Computed values

formula	symmetry	theory	average volume per atom [Å3/atom]
C$_{12}$H$_{18}$N$_2$O$_2$	No. 14	r2SCAN+rVV10	7.4